Calculations on SrZnO2 in Pnma with HSE06 with spin-orbit coupling where it matters, averaged at 300 K, over all directions yield a mean hole mass in HSE06 of 2.04 mₑ.